Formula  Symmetry  Theory  Bulk modulus [GPa]
tetragonal As2CsIrRu  I-4m2  r2SCAN  54
cubic InIr7  Fm-3m  r2SCAN  326